First-principles data

Q: What does PET-MAD-S 1.6 (machine-learned potential) give for monoclinic AlGa3In2P6 (Cm)?
A: The unit cell volume is 529.2 Å³, the number of formula units Z is 2 and the volume per atom is 22.05 Å³.

Task: estimate the r²SCAN+rVV10 result for trigonal AlGa3SbAs3 (P3m1).
Answer: unit cell volume 192.2 Å³ and number of formula units Z 1

Q: What does r2SCAN meta-GGA give for Ir2Ni6GeSi3 (Pm)?
A: The unit cell volume is 141.3 Å³, the number of formula units Z is 1 and the volume per atom is 11.78 Å³.

Task: estimate the HSE06 hybrid DFT result for trigonal Y2CN2O2 (P-3m1).
Answer: unit cell volume (7 atoms) 96.97 Å³

Task: estimate the PET-OMat-S (machine-learned potential) result for rhombohedral SiSn (R3m).
Answer: unit cell volume (hexagonal axes) 836.2 Å³ and number of formula units Z 15

Q: What does DFT-LDA give for monoclinic Au3Cu3Ni2 (P2/m)?
A: The unit cell volume is 103.0 Å³, the number of formula units Z is 1 and the volume per atom is 12.87 Å³.

Task: estimate the r²SCAN+rVV10 result for rhombohedral Cr4Te5Se3 (R3).
Answer: unit cell volume (hexagonal axes) 815.5 Å³ and number of formula units Z 3

Task: estimate the r2SCAN meta-GGA result for tetragonal ZnLaBa2 (P4mm).
Answer: unit cell volume (Z = 1) 173.1 Å³

Task: estimate the r2SCAN meta-GGA result for MgPdAu6 (Fmmm).
Answer: unit cell volume (Z = 4) 546.2 Å³ and volume per atom 17.07 Å³

Q: What does r2SCAN meta-GGA give for monoclinic ZnLi2SiS4 (Pc)?
A: The unit cell volume (Z = 2) is 311.0 Å³ and the volume per atom is 19.44 Å³.

Q: What does r2SCAN meta-GGA give for CsNbO3 (P21/c)?
A: The unit cell volume (40 atoms) is 760.0 Å³.

Q: What does CAM-B3LYP give for rhombohedral Al3In2P2Sb3 (R3m)?
A: The unit cell volume (hexagonal axes) is 830.2 Å³ and the number of formula units Z is 3.

Task: estimate the PET-OMat-S (machine-learned potential) result for SnGe3Te4 (R-3m).
Answer: unit cell volume (hexagonal axes, 24 atoms) 682.8 Å³ and volume per atom 28.45 Å³

Task: estimate the r²SCAN+U result for NiCoScF7 (P21/c).
Answer: unit cell volume 486.0 Å³ and number of atoms in the cell 40

Task: estimate the vdW-DF3-opt2 result for tetragonal ScCa4SbSe4 (I4/m).
Answer: unit cell volume (20 atoms) 509.8 Å³

Q: What does DFT (PBE) give for orthorhombic Si2CN4 (Aea2)?
A: The unit cell volume (28 atoms) is 379.1 Å³.

Q: What does r2SCAN meta-GGA give for monoclinic Sn2Au3Sr (C2/m)?
A: The unit cell volume is 556.3 Å³, the number of formula units Z is 4 and the volume per atom is 23.18 Å³.

Q: What does r2SCAN meta-GGA give for Ba2HgAsBi (Cmc21)?
A: The unit cell volume is 722.9 Å³, the number of atoms in the cell is 20 and the volume per atom is 36.14 Å³.

Task: estimate the BEEF-vdW result for RuRhCo2Al4 (I4/mmm).
Answer: unit cell volume (Z = 2) 202.7 Å³ and volume per atom 12.67 Å³

Q: What does DFT (PBEsol) give for monoclinic Pb2AgBr5 (C2/c)?
A: The unit cell volume is 906.1 Å³ and the number of formula units Z is 4.

Task: estimate the PET-OMat-S (machine-learned potential) result for monoclinic TiCoScSi2 (C2/m).
Answer: unit cell volume (Z = 4) 299.5 Å³

Task: estimate the r2SCAN meta-GGA result for ScY2AlN4 (I-4).
Answer: unit cell volume 240.7 Å³ and number of formula units Z 2

Task: estimate the DFT (PBEsol) result for trigonal Mo2HfSiC4 (P3m1).
Answer: unit cell volume 101.7 Å³ and number of atoms in the cell 8

Q: What does DFT (PBEsol) give for cubic Sn2Cu (Fm-3m)?
A: The unit cell volume (12 atoms) is 260.4 Å³ and the volume per atom is 21.70 Å³.

Task: estimate the BEEF-vdW result for orthorhombic Ta2ZrHfN2 (Imma).
Answer: unit cell volume 347.1 Å³ and number of atoms in the cell 24

Task: estimate the r²SCAN+U result for rhombohedral CoCuLa2O6 (R-3).
Answer: unit cell volume (hexagonal axes, 30 atoms) 349.5 Å³

Task: estimate the DFT (PBEsol) result for NaHfZr2O6 (Cm).
Answer: unit cell volume 251.5 Å³ and number of atoms in the cell 20

Q: What does DFT (PBEsol) give for cubic InTe (indium monotelluride) (Fm-3m)?
A: The unit cell volume is 233.9 Å³ and the number of formula units Z is 4.

Task: estimate the HSEsol result for monoclinic BaSb2Te4 (P21/c).
Answer: unit cell volume 1963 Å³ and number of formula units Z 8

Task: estimate the GFN1-xTB (tight binding) result for monoclinic AlGa7P3As5 (Cm).
Answer: unit cell volume (32 atoms) 739.3 Å³ and volume per atom 23.10 Å³

Q: What does r2SCAN meta-GGA give for orthorhombic BiCaO2Cl (Cmcm)?
A: The unit cell volume is 373.1 Å³ and the number of atoms in the cell is 20.

Q: What does DFT (PBEsol) give for orthorhombic Ni2CoSi6 (Immm)?
A: The unit cell volume is 228.9 Å³, the number of atoms in the cell is 18 and the volume per atom is 12.72 Å³.